DFT results

* Hf$_4$Zr$_3$N in P6$_3$22: r²SCAN unit cell volume (48 atoms) 977.8 Å³, volume per atom 20.37 Å³
* 2H-WS$_2$ in P6$_3$/mmc: optB88-vdW unit cell volume (Z = 2) 110.4 Å³
* marcasite-type FeSe$_2$: r2SCAN+rVV10 unit cell volume 97.62 Å³, number of atoms in the cell 6
* Cs$_3$Co$_2$Cl$_9$ in P$\bar{3}$m1: r2SCAN+U+rVV10 unit cell volume (Z = 1) 372.4 Å³
* CaNiSi$_2$ in P6$_3$/mmc: r²SCAN unit cell volume 137.7 Å³, number of formula units Z 2
* Al2PAs in Pmn21: PET-OMAD-S (machine-learned potential) unit cell volume 173.0 Å³, number of formula units Z 2
* HfZrTi2O8 in Pm: GGA-PBEsol unit cell volume 220.2 Å³, number of atoms in the cell 12, volume per atom 18.35 Å³
* Sr$_2$FeCuO$_6$ in R$\bar{3}$: HSE (remark: doubtful) unit cell volume (hexagonal axes, Z = 3) 331.6 Å³
* Nd4N2Se3 in C2/c: r²SCAN unit cell volume 869.4 Å³, number of formula units Z 4
* Fe5As4 in I4/m: OFR2 unit cell volume 255.2 Å³, number of atoms in the cell 18
* GeSi3 in R3m: SCAN unit cell volume (hexagonal axes) 247.9 Å³, number of formula units Z 3
* VP2 in P6/mmm: HSE12s unit cell volume (3 atoms) 37.97 Å³